DFT results

According to r2SCAN with spin–orbit coupling, AsTeSe (space group #12) (remark: The undoped crystal's own electrons and holes change the coefficient by 10 μV/K or more up to 10¹⁹ per cm³ at 600 K and up to 10¹⁹ at 900 K, and the second set's often at heavier doping and lower temperature too. Those values hang on the gap, and on giving electrons and holes the same relaxation time. r2SCAN usually makes a gap too narrow. HSE06 gives these bands a gap of 0.43 eV) has a S (undoped, third-best conducting axis, 300 K) of -109 uV/K, a S (undoped, third-best conducting axis, 600 K) of -118 uV/K and a S (undoped, third-best conducting axis, 900 K) of -163 uV/K. According to r2SCAN with spin–orbit coupling, RhAsS4 (space group C2/m) (remark: The undoped crystal's own electrons and holes change the coefficient by 10 μV/K or more up to 10¹⁹ per cm³ at 900 K, and the second set's often at heavier doping and lower temperature too. Those values hang on the gap, and on giving electrons and holes the same relaxation time. r2SCAN usually makes a gap too narrow. HSE06 gives these bands a gap of 1.41 eV) has an undoped Seebeck coefficient along the best-conducting direction at 600 K of -190 uV/K, an undoped Seebeck coefficient along the best-conducting direction at 900 K of -10 uV/K, a zero-doping Seebeck coefficient at 600 K in the second most conductive principal direction of -467 uV/K, a zero-doping Seebeck coefficient at 900 K in the second most conductive principal direction of -194 uV/K, a S (undoped, third-best conducting axis, 600 K) of 237 uV/K and a S (undoped, third-best conducting axis, 900 K) of 186 uV/K. At the r2SCAN with spin–orbit coupling level, HgC12N6H8Br2 (space group P-1) (remark: The undoped crystal's own electrons and holes change the coefficient by 10 μV/K or more up to 10¹⁸ per cm³ at 900 K, and the second set's often at heavier doping and lower temperature too. Those values hang on the gap, and on giving electrons and holes the same relaxation time. r2SCAN usually makes a gap too narrow. HSE06 gives these bands a gap of 2.51 eV) shows an undoped Seebeck coefficient along the best-conducting direction at 900 K of 702 uV/K, a zero-doping Seebeck coefficient at 900 K in the second most conductive principal direction of -539 uV/K and a S (undoped, third-best conducting axis, 900 K) of -185 uV/K. According to r2SCAN with spin–orbit coupling, SrInAsO (space group #186) has an intrinsic Seebeck coefficient at 900 K of -408 uV/K. According to r2SCAN with spin–orbit coupling, SrSnOTe (space group #62) has an undoped a-axis Seebeck coefficient at 600 K of -528 uV/K, an undoped a-axis Seebeck coefficient at 900 K of -330 uV/K, an undoped b-axis Seebeck coefficient at 600 K of 276 uV/K, an undoped b-axis Seebeck coefficient at 900 K of 195 uV/K, an undoped thermopower at 600 K with ∇T along c of 804 uV/K and an undoped thermopower at 900 K with ∇T along c of 370 uV/K. According to r2SCAN with spin–orbit coupling, BaAgVS4 (space group #11) (remark: The undoped crystal's own electrons and holes change the coefficient by 10 μV/K or more up to 10¹⁸ per cm³ at 900 K, and the second set's often at heavier doping and lower temperature too. Those values hang on the gap, and on giving electrons and holes the same relaxation time. r2SCAN usually makes a gap too narrow) has an intrinsic Seebeck coefficient at 600 K of 181 uV/K and an intrinsic Seebeck coefficient at 900 K of 147 uV/K. At the r2SCAN with spin–orbit coupling level, ordered Sr0.25Ca0.75Te (space group #65) shows an intrinsic Seebeck coefficient at 900 K of -237 uV/K. According to HSE06 with spin–orbit coupling, Ge3Te2Se (space group P3m1) has an intrinsic Seebeck coefficient at 600 K of -140 uV/K and an intrinsic Seebeck coefficient at 900 K of -121 uV/K.